| Formula | Symmetry | Theory | Result |
|---|---|---|---|
| MgO2Zn | C2/m | DFT (PBEsol) | unit cell volume 228.8 Å³; number of formula units Z 6 |
| BaCuP | Cmcm | r2SCAN+rVV10 | volume of the unit cell (12 atoms) 330.1 Å³; volume per atom 27.51 Å³ |
| C9H9NO2 | P-1 | r2SCAN+rVV10 | conventional cell volume 366.2 Å³; number of atoms in the cell 42; volume per atom 8.720 Å³ |
| Zn2RuGa3 | R-3m | DFT-LDA | unit cell volume (hexagonal axes) 269.8 Å³; number of formula units Z 3 |